DFT (r2SCAN) run on Mg3CuZn2As4 (Pm) finished: net magnetisation per formula unit = 0.00 Bohr magnetons